Calculated properties

Q: What does r2SCAN give for cubic Au3 Cu1 In8 (space group #221)?
A: The conventional cell volume is 275.6 Å³ and the number of formula units Z is 1.

Q: What does HSEsol give for LuCu2ScS4 (space group Pm)?
A: The conventional cell volume is 147.8 Å³ and the number of atoms in the cell is 8.